Computed values

GGA-PBEsol run on Mg5HgSe4Te2 (No. 156) finished: unit cell volume (Z = 1) = 345.6 Å³, volume per atom = 28.80 Å³
MACE-MPA-0 (machine-learned potential) run on WNi3 (No. 194) finished: volume of the conventional unit cell = 95.55 Å³, number of formula units Z = 2
r2SCAN meta-GGA run on Al2Mo3O12 (No. 167) finished: unit cell volume (hexagonal axes) = 1638 Å³, number of formula units Z = 6
r²SCAN+rVV10 run on orthorhombic SiP2 (No. 62) finished: conventional cell volume (Z = 8) = 493.7 Å³
TM run on LaRhSiP (No. 129) finished: unit-cell volume (8 atoms) = 156.2 Å³
vdW-DF2 run on Pb2Sn2Se3Te (Cm) finished: cell volume = 552.0 Å³, number of formula units Z = 2, volume per atom = 34.50 Å³
GGA-PBE run on Ti6TaVC4 (Cm) finished: unit cell volume = 314.7 Å³, number of atoms in the cell = 24
r2SCAN meta-GGA run on LiSiBO4 (No. 82) finished: conventional cell volume (14 atoms) = 131.5 Å³, volume per atom = 9.390 Å³